Computed values

DFT-r2SCAN predicts that Al9 Nb1 Ti2 [#12] (+3% equibiaxial strain in (001)) has a distance from niobium to the furthest atom in its first coordination sphere of 2.954 Å and a (001) out-of-plane strain of -1.603 %.